Task: estimate the r2SCAN with spin–orbit coupling result for hole carriers in Lu$_{2}$O$_{6}$Sr$_{3}$ (space group I4/mmm).
Answer: absolute Seebeck coefficient S(T = 900 K) at doping level N = 1e+18 cm⁻³ 801 μV K⁻¹, absolute Seebeck coefficient S(T = 900 K) at doping level N = 1e+19 cm⁻³ 603 μV K⁻¹, absolute Seebeck coefficient S(T = 900 K) at doping level N = 1e+20 cm⁻³ 405 μV K⁻¹ and absolute Seebeck coefficient S(T = 900 K) at doping level N = 1e+21 cm⁻³ 211 μV K⁻¹

Task: estimate the r2SCAN with spin–orbit coupling result for hole carriers in P$_{7}$Y (space group P2$_{1}$/c) (remark: The undoped crystal's own electrons and holes change the coefficient by 10 μV/K or more up to 10¹⁸ per cm³ at 600 K and up to 10¹⁹ at 900 K, and the second set's often at heavier doping and lower temperature too. Those values, of which some even have their sign reversed, hang on the gap, and on giving electrons and holes the same relaxation time. r2SCAN usually makes a gap too narrow. HSE06 gives these bands a gap of 1.14 eV).
Answer: absolute Seebeck coefficient S(T = 900 K) at doping level N = 1e+18 cm⁻³ -16 μV K⁻¹, absolute Seebeck coefficient S(T = 900 K) at doping level N = 1e+19 cm⁻³ 391 μV K⁻¹, absolute Seebeck coefficient S(T = 900 K) at doping level N = 1e+20 cm⁻³ 310 μV K⁻¹ and absolute Seebeck coefficient S(T = 900 K) at doping level N = 1e+21 cm⁻³ 124 μV K⁻¹

Task: estimate the r2SCAN with spin–orbit coupling result for hole carriers in Ba$_{5}$Bi$_{2}$O$_{2}$ (space group P4/mmm) (remark: The undoped crystal's own electrons and holes change the coefficient by 10 μV/K or more up to 10¹⁸ per cm³ at 300 K, up to 10¹⁹ at 600 K and up to 10¹⁹ at 900 K, and the second set's often at heavier doping and lower temperature too. Those values hang on the gap, and on giving electrons and holes the same relaxation time. r2SCAN usually makes a gap too narrow. HSE06 gives these bands a gap of 0.16 eV).
Answer: absolute Seebeck coefficient S(T = 900 K) at doping level N = 1e+18 cm⁻³ 21 μV K⁻¹, absolute Seebeck coefficient S(T = 900 K) at doping level N = 1e+19 cm⁻³ 72 μV K⁻¹ and absolute Seebeck coefficient S(T = 900 K) at doping level N = 1e+20 cm⁻³ 131 μV K⁻¹

Q: What does HSE06 with spin–orbit coupling give for conduction-band electrons in Bi$_{2}$CaO$_{6}$Pd (space group R3)?
A: The absolute Seebeck coefficient S(T = 900 K) at doping level N = 1e+18 cm⁻³ is -722 μV K⁻¹, the absolute Seebeck coefficient S(T = 900 K) at doping level N = 1e+19 cm⁻³ is -524 μV K⁻¹, the absolute Seebeck coefficient S(T = 900 K) at doping level N = 1e+20 cm⁻³ is -327 μV K⁻¹ and the absolute Seebeck coefficient S(T = 900 K) at doping level N = 1e+21 cm⁻³ is -141 μV K⁻¹.

Task: estimate the r2SCAN with spin–orbit coupling result for conduction-band electrons in Ag$_{5}$Ba$_{2}$LaSe$_{6}$ (space group C2/m).
Answer: absolute Seebeck coefficient S(T = 900 K) at doping level N = 1e+18 cm⁻³ -617 μV K⁻¹, absolute Seebeck coefficient S(T = 900 K) at doping level N = 1e+19 cm⁻³ -419 μV K⁻¹, absolute Seebeck coefficient S(T = 900 K) at doping level N = 1e+20 cm⁻³ -224 μV K⁻¹ and absolute Seebeck coefficient S(T = 900 K) at doping level N = 1e+21 cm⁻³ -65 μV K⁻¹

Task: estimate the HSE06 with spin–orbit coupling result for hole carriers in AlB2-type B$_{2}$Mg (space group P6/mmm).
Answer: absolute Seebeck coefficient S(T = 900 K) at doping level N = 1e+18 cm⁻³ 8 μV K⁻¹, absolute Seebeck coefficient S(T = 900 K) at doping level N = 1e+19 cm⁻³ 8 μV K⁻¹, absolute Seebeck coefficient S(T = 900 K) at doping level N = 1e+20 cm⁻³ 8 μV K⁻¹ and absolute Seebeck coefficient S(T = 900 K) at doping level N = 1e+21 cm⁻³ 8 μV K⁻¹

Task: estimate the r2SCAN with spin–orbit coupling result for conduction-band electrons in Ba$_{2}$S$_{2}$SnTe$_{2}$ (space group P2$_{1}$/m) (remark: The undoped crystal's own electrons and holes change the coefficient by 10 μV/K or more up to 10¹⁸ per cm³ at 900 K, and the second set's often at heavier doping and lower temperature too. Those values hang on the gap, and on giving electrons and holes the same relaxation time. r2SCAN usually makes a gap too narrow. HSE06 gives these bands a gap of 1.30 eV).
Answer: absolute Seebeck coefficient S(T = 900 K) at doping level N = 1e+18 cm⁻³ -558 μV K⁻¹, absolute Seebeck coefficient S(T = 900 K) at doping level N = 1e+19 cm⁻³ -391 μV K⁻¹, absolute Seebeck coefficient S(T = 900 K) at doping level N = 1e+20 cm⁻³ -209 μV K⁻¹ and absolute Seebeck coefficient S(T = 900 K) at doping level N = 1e+21 cm⁻³ -86 μV K⁻¹

Q: What does HSE06 with spin–orbit coupling give for holes in Ag2MgGeSe4 (space group I-4)?
A: The absolute Seebeck coefficient S(T = 900 K) at doping level N = 1e+18 cm⁻³ is 728 μV K⁻¹, the absolute Seebeck coefficient S(T = 900 K) at doping level N = 1e+19 cm⁻³ is 531 μV K⁻¹, the absolute Seebeck coefficient S(T = 900 K) at doping level N = 1e+20 cm⁻³ is 337 μV K⁻¹ and the absolute Seebeck coefficient S(T = 900 K) at doping level N = 1e+21 cm⁻³ is 164 μV K⁻¹.

Q: What does r2SCAN with spin–orbit coupling give for holes in MgCdSn2As4 (space group I-4) (remark: The undoped crystal's own electrons and holes change the coefficient by 10 μV/K or more up to 10¹⁸ per cm³ at 600 K and up to 10¹⁹ at 900 K, and the second set's often at heavier doping and lower temperature too. Those values, of which some even have their sign reversed, hang on the gap, and on giving electrons and holes the same relaxation time. r2SCAN usually makes a gap too narrow. HSE06 gives these bands a gap of 0.80 eV)?
A: The absolute Seebeck coefficient S(T = 900 K) at doping level N = 1e+18 cm⁻³ is -10 μV K⁻¹, the absolute Seebeck coefficient S(T = 900 K) at doping level N = 1e+19 cm⁻³ is 432 μV K⁻¹, the absolute Seebeck coefficient S(T = 900 K) at doping level N = 1e+20 cm⁻³ is 272 μV K⁻¹ and the absolute Seebeck coefficient S(T = 900 K) at doping level N = 1e+21 cm⁻³ is 121 μV K⁻¹.

Q: What does HSE06 with spin–orbit coupling give for conduction-band electrons in HgO$_{4}$S (space group Pmn2$_{1}$)?
A: The absolute Seebeck coefficient S(T = 900 K) at doping level N = 1e+18 cm⁻³ is -519 μV K⁻¹, the absolute Seebeck coefficient S(T = 900 K) at doping level N = 1e+19 cm⁻³ is -323 μV K⁻¹ and the absolute Seebeck coefficient S(T = 900 K) at doping level N = 1e+20 cm⁻³ is -144 μV K⁻¹.

Q: What does r2SCAN with spin–orbit coupling give for conduction-band electrons in Bi$_{4}$CaMg$_{5}$ (space group P$\bar{3}$m1) (remark: The undoped crystal's own electrons and holes change the coefficient by 10 μV/K or more up to 10¹⁹ per cm³ at 300 K, up to 10²⁰ at 600 K and up to 10²⁰ at 900 K, and the second set's often at heavier doping and lower temperature too. Those values hang on the gap, and on giving electrons and holes the same relaxation time. r2SCAN usually makes a gap too narrow. HSE06 gives these bands no gap)?
A: The absolute Seebeck coefficient S(T = 900 K) at doping level N = 1e+18 cm⁻³ is -80 μV K⁻¹, the absolute Seebeck coefficient S(T = 900 K) at doping level N = 1e+19 cm⁻³ is -92 μV K⁻¹, the absolute Seebeck coefficient S(T = 900 K) at doping level N = 1e+20 cm⁻³ is -154 μV K⁻¹ and the absolute Seebeck coefficient S(T = 900 K) at doping level N = 1e+21 cm⁻³ is -58 μV K⁻¹.

Q: What does HSE06 with spin–orbit coupling give for conduction-band electrons in Cu$_{2}$Se$_{3}$SiTeZn (space group Cm)?
A: The absolute Seebeck coefficient S(T = 900 K) at doping level N = 1e+18 cm⁻³ is -492 μV K⁻¹, the absolute Seebeck coefficient S(T = 900 K) at doping level N = 1e+19 cm⁻³ is -302 μV K⁻¹ and the absolute Seebeck coefficient S(T = 900 K) at doping level N = 1e+20 cm⁻³ is -148 μV K⁻¹.

Q: What does r2SCAN with spin–orbit coupling give for conduction-band electrons in AgAs$_{3}$Sn$_{2}$ (space group Cc) (remark: The undoped crystal's own electrons and holes change the coefficient by 10 μV/K or more up to 10¹⁹ per cm³ at 300 K, up to 10²⁰ at 600 K and up to 10²⁰ at 900 K, and the second set's often at heavier doping and lower temperature too. Those values, of which some even have their sign reversed, hang on the overlap, and on giving electrons and holes the same relaxation time. r2SCAN can close a real gap. HSE06 gives these bands a gap of 0.04 eV)?
A: The absolute Seebeck coefficient S(T = 900 K) at doping level N = 1e+18 cm⁻³ is -52 μV K⁻¹, the absolute Seebeck coefficient S(T = 900 K) at doping level N = 1e+19 cm⁻³ is -62 μV K⁻¹, the absolute Seebeck coefficient S(T = 900 K) at doping level N = 1e+20 cm⁻³ is -121 μV K⁻¹ and the absolute Seebeck coefficient S(T = 900 K) at doping level N = 1e+21 cm⁻³ is -72 μV K⁻¹.

Task: estimate the r2SCAN with spin–orbit coupling result for conduction-band electrons in CuGe$_{4}$Hf$_{2}$ (space group Cmcm) (remark: The undoped crystal's own electrons and holes change the coefficient by 10 μV/K or more up to 10²⁰ per cm³ at 300 K, up to 10²¹ at 600 K and up to 10²¹ at 900 K, and the second set's often at heavier doping and lower temperature too. Those values, of which some even have their sign reversed, hang on the overlap, and on giving electrons and holes the same relaxation time).
Answer: absolute Seebeck coefficient S(T = 900 K) at doping level N = 1e+19 cm⁻³ 11 μV K⁻¹, absolute Seebeck coefficient S(T = 900 K) at doping level N = 1e+20 cm⁻³ 11 μV K⁻¹ and absolute Seebeck coefficient S(T = 900 K) at doping level N = 1e+21 cm⁻³ 13 μV K⁻¹

Task: estimate the r2SCAN with spin–orbit coupling result for hole carriers in AuF$_{4}$Li (space group C2/c) (remark: The holes are so heavy that they may hop rather than move in bands, which the calculation assumes).
Answer: absolute Seebeck coefficient S(T = 900 K) at doping level N = 1e+18 cm⁻³ 852 μV K⁻¹, absolute Seebeck coefficient S(T = 900 K) at doping level N = 1e+19 cm⁻³ 654 μV K⁻¹, absolute Seebeck coefficient S(T = 900 K) at doping level N = 1e+20 cm⁻³ 455 μV K⁻¹ and absolute Seebeck coefficient S(T = 900 K) at doping level N = 1e+21 cm⁻³ 255 μV K⁻¹

Q: What does r2SCAN with spin–orbit coupling give for hole carriers in ClCu (space group Pa$\bar{3}$) (remark: The undoped crystal's own electrons and holes change the coefficient by 10 μV/K or more up to 10¹⁸ per cm³ at 600 K and up to 10¹⁹ at 900 K, and the second set's often at heavier doping and lower temperature too. Those values, of which some even have their sign reversed, hang on the gap, and on giving electrons and holes the same relaxation time. r2SCAN usually makes a gap too narrow. HSE06 gives these bands a gap of 2.13 eV)?
A: The absolute Seebeck coefficient S(T = 900 K) at doping level N = 1e+18 cm⁻³ is -360 μV K⁻¹, the absolute Seebeck coefficient S(T = 900 K) at doping level N = 1e+19 cm⁻³ is 393 μV K⁻¹, the absolute Seebeck coefficient S(T = 900 K) at doping level N = 1e+20 cm⁻³ is 448 μV K⁻¹ and the absolute Seebeck coefficient S(T = 900 K) at doping level N = 1e+21 cm⁻³ is 256 μV K⁻¹.

Task: estimate the r2SCAN with spin–orbit coupling result for holes in Ga4SnO8 (space group C2/m).
Answer: absolute Seebeck coefficient S(T = 900 K) at doping level N = 1e+18 cm⁻³ 814 μV K⁻¹, absolute Seebeck coefficient S(T = 900 K) at doping level N = 1e+19 cm⁻³ 615 μV K⁻¹, absolute Seebeck coefficient S(T = 900 K) at doping level N = 1e+20 cm⁻³ 417 μV K⁻¹ and absolute Seebeck coefficient S(T = 900 K) at doping level N = 1e+21 cm⁻³ 220 μV K⁻¹

Q: What does HSE06 with spin–orbit coupling give for electrons in TiGeTe6 (space group C2/m)?
A: The absolute Seebeck coefficient S(T = 900 K) at doping level N = 1e+18 cm⁻³ is -24 μV K⁻¹, the absolute Seebeck coefficient S(T = 900 K) at doping level N = 1e+19 cm⁻³ is -212 μV K⁻¹, the absolute Seebeck coefficient S(T = 900 K) at doping level N = 1e+20 cm⁻³ is -255 μV K⁻¹ and the absolute Seebeck coefficient S(T = 900 K) at doping level N = 1e+21 cm⁻³ is -78 μV K⁻¹.

Task: estimate the r2SCAN with spin–orbit coupling result for conduction-band electrons in Cl$_{4}$K$_{2}$Pt (space group P4/mmm).
Answer: absolute Seebeck coefficient S(T = 900 K) at doping level N = 1e+18 cm⁻³ -686 μV K⁻¹, absolute Seebeck coefficient S(T = 900 K) at doping level N = 1e+19 cm⁻³ -488 μV K⁻¹, absolute Seebeck coefficient S(T = 900 K) at doping level N = 1e+20 cm⁻³ -292 μV K⁻¹ and absolute Seebeck coefficient S(T = 900 K) at doping level N = 1e+21 cm⁻³ -111 μV K⁻¹

Task: estimate the r2SCAN with spin–orbit coupling result for hole carriers in CaMg$_{5}$Se$_{6}$ (space group C2/m).
Answer: absolute Seebeck coefficient S(T = 900 K) at doping level N = 1e+18 cm⁻³ 700 μV K⁻¹, absolute Seebeck coefficient S(T = 900 K) at doping level N = 1e+19 cm⁻³ 502 μV K⁻¹, absolute Seebeck coefficient S(T = 900 K) at doping level N = 1e+20 cm⁻³ 307 μV K⁻¹ and absolute Seebeck coefficient S(T = 900 K) at doping level N = 1e+21 cm⁻³ 138 μV K⁻¹

Task: estimate the HSE06 with spin–orbit coupling result for holes in LiB13C2 (space group Imma).
Answer: absolute Seebeck coefficient S(T = 900 K) at doping level N = 1e+18 cm⁻³ 718 μV K⁻¹, absolute Seebeck coefficient S(T = 900 K) at doping level N = 1e+19 cm⁻³ 521 μV K⁻¹, absolute Seebeck coefficient S(T = 900 K) at doping level N = 1e+20 cm⁻³ 329 μV K⁻¹ and absolute Seebeck coefficient S(T = 900 K) at doping level N = 1e+21 cm⁻³ 175 μV K⁻¹

Task: estimate the r2SCAN with spin–orbit coupling result for conduction-band electrons in Ca$_{2}$O$_{4}$Sn (space group Pbam).
Answer: absolute Seebeck coefficient S(T = 900 K) at doping level N = 1e+18 cm⁻³ -518 μV K⁻¹, absolute Seebeck coefficient S(T = 900 K) at doping level N = 1e+19 cm⁻³ -322 μV K⁻¹ and absolute Seebeck coefficient S(T = 900 K) at doping level N = 1e+20 cm⁻³ -144 μV K⁻¹

Task: estimate the HSE06 with spin–orbit coupling result for electrons in Sr4RhTaO8 (space group Cmmm).
Answer: absolute Seebeck coefficient S(T = 900 K) at doping level N = 1e+18 cm⁻³ -613 μV K⁻¹, absolute Seebeck coefficient S(T = 900 K) at doping level N = 1e+19 cm⁻³ -415 μV K⁻¹, absolute Seebeck coefficient S(T = 900 K) at doping level N = 1e+20 cm⁻³ -220 μV K⁻¹ and absolute Seebeck coefficient S(T = 900 K) at doping level N = 1e+21 cm⁻³ -86 μV K⁻¹

Q: What does HSE06 with spin–orbit coupling give for hole carriers in Au$_{2}$P$_{4}$Sr (space group Fddd)?
A: The absolute Seebeck coefficient S(T = 900 K) at doping level N = 1e+18 cm⁻³ is 101 μV K⁻¹, the absolute Seebeck coefficient S(T = 900 K) at doping level N = 1e+19 cm⁻³ is 228 μV K⁻¹, the absolute Seebeck coefficient S(T = 900 K) at doping level N = 1e+20 cm⁻³ is 217 μV K⁻¹ and the absolute Seebeck coefficient S(T = 900 K) at doping level N = 1e+21 cm⁻³ is 51 μV K⁻¹.